Simulation summary

Compound; Space group; Method; Result
SnAuCu3; P2_13; r²SCAN; "unscreened Drude plasma frequency ħω_p 5.20 eV; lowest plasmon energy 11.53 eV; plasmonic figure of merit −ε′/ε″ at 633 nm 1.7; fraction of incident sunlight absorbed by an opaque specimen 21 %; visible light transmittance of a 10 nm film 33 %; average imaginary part of the interband relative permittivity (800–2500 nm) 71"
SrRuIrSn2; P4/nmm; r²SCAN; "unscreened Drude plasma frequency ħω_p 3.79 eV; minimum unscreened plasma energy over polarizations 2.42 eV; lowest plasmon energy 12.66 eV; plasmonic figure of merit −ε′/ε″ at 633 nm 0.37; fraction of incident sunlight absorbed by an opaque specimen 41 %; visible light transmittance of a 10 nm film 30 %"